Simulation summary

At the PBEsol level, Zr3N in P6322 shows a unit cell volume of 141.9 Å³ and a number of formula units Z of 2.
At the SevenNet-0 (machine-learned potential) level, rhombohedral HgPbF6 in R-3 (remark: doubtful: it relaxed to a cell whose proportions differ from the given one's by over 8%) shows a unit cell volume (hexagonal axes) of 428.6 Å³, a number of formula units Z of 3 and a volume per atom of 17.86 Å³.
According to MACE-MPA-0 (machine-learned potential), tetragonal Mn3FePd2 in P4/mmm has a unit cell volume of 84.09 Å³ and a number of formula units Z of 1.
At the LDA level, cinnabar-type HgSe in P3221 shows a unit cell volume of 144.9 Å³, a number of formula units Z of 3 and a volume per atom of 24.15 Å³.
According to GFN1-xTB (tight binding), orthorhombic In6P5Sb in C222 has a unit cell volume of 663.3 Å³ and a number of formula units Z of 2.
At the r2SCAN level, ScTaCo2Bi2 in Pmn21 shows a unit cell volume (12 atoms) of 227.3 Å³.
At the r2SCAN level, tetragonal Sn2CGe in I-42d shows a unit cell volume of 345.3 Å³ and a number of formula units Z of 4.
According to r2SCAN, triclinic Co6Ni5 in P-1 has a unit cell volume of 116.8 Å³ and a number of formula units Z of 1.
At the r2SCAN level, monoclinic ZnMnPa2O8 in C2 shows a unit cell volume (Z = 2) of 281.0 Å³.
According to r2SCAN, hexagonal Ti3Mn2Si3 in P63/mcm has a unit cell volume of 218.1 Å³, a number of atoms in the cell of 16 and a volume per atom of 13.63 Å³.
At the HSEsol level, rhombohedral Sn2Si3C4Ge in R3m shows a unit cell volume (hexagonal axes) of 424.4 Å³ and a number of formula units Z of 3.
According to r2SCAN, antifluorite Rb2O has a unit cell volume of 307.3 Å³ and a number of formula units Z of 4.
According to N12, AuSe in I4/m has a unit cell volume of 394.4 Å³, a number of atoms in the cell of 16 and a volume per atom of 24.65 Å³.
At the r2SCAN+rVV10 level, SrPd4Bi12 in Im-3 shows a unit cell volume (34 atoms) of 970.4 Å³.
At the PBEsol level, monoclinic GeNb3C3Sn in Pm shows a unit cell volume of 134.1 Å³ and a number of atoms in the cell of 8.
According to MS0, trigonal HfNb2VN4 in P3m1 has a unit cell volume (Z = 1) of 82.40 Å³.
At the r2SCAN level, trigonal ScTaMoO7 in P31c shows a unit cell volume (Z = 2) of 414.8 Å³.
At the SevenNet-l3i5+D3(BJ) (machine-learned potential) level, orthorhombic La2I5Br in Amm2 shows a unit cell volume of 590.6 Å³, a number of atoms in the cell of 16 and a volume per atom of 36.91 Å³.
According to PBEsol, rhombohedral BiTiO3 in R-3c has a unit cell volume (hexagonal axes) of 357.2 Å³ and a number of atoms in the cell of 30.
At the EAM (force field) level, CoAl2 in P-3m1 (remark: doubtful: it relaxed to a cell whose proportions differ from the given one's by over 8%) shows a unit cell volume (Z = 1) of 43.86 Å³.
According to PBE, orthorhombic Hf4ZrN5 in Immm has a unit cell volume of 235.1 Å³ and a number of atoms in the cell of 20.
At the r2SCAN level, orthorhombic MgPuO4 in Cmmm shows a unit cell volume of 147.1 Å³ and a number of formula units Z of 2.
At the PBEsol level, KIBr2 in P63/mmc shows a unit cell volume of 385.9 Å³ and a number of formula units Z of 2.
At the MS2 level, rock-salt ZrC in Fm-3m shows a unit cell volume of 103.3 Å³ and a number of atoms in the cell of 8.
At the PET-MAD-S 1.6 (machine-learned potential) level, AuSn in Pm-3m shows a unit cell volume (Z = 1) of 43.17 Å³.
At the EAM (force field) level, cubic W in Im-3m shows a unit cell volume of 31.70 Å³ and a number of atoms in the cell of 2.
At the HSE06 level, hexagonal Sr6GaN5 in P63/mcm shows a unit cell volume (Z = 2) of 498.5 Å³.
According to r2SCAN+U, orthorhombic La2TbTiO6 in Pmc21 has a unit cell volume of 1131 Å³ and a number of formula units Z of 8.
At the r2SCAN+U level, triclinic YFeW2O8 in P-1 shows a unit cell volume (Z = 2) of 283.4 Å³ and a volume per atom of 11.81 Å³.
According to LDA, Cs2SnZn2Te4 in C2/m has a unit cell volume (18 atoms) of 600.5 Å³ and a volume per atom of 33.36 Å³.
At the HSE06 level, orthorhombic NbAu3 in Pmmn shows a unit cell volume of 137.9 Å³, a number of atoms in the cell of 8 and a volume per atom of 17.23 Å³.
According to PET-OMat-S (machine-learned potential), rhombohedral HgMnTe2 in R3m (remark: not the ground state) has a unit cell volume (hexagonal axes) of 410.4 Å³ and a number of formula units Z of 3.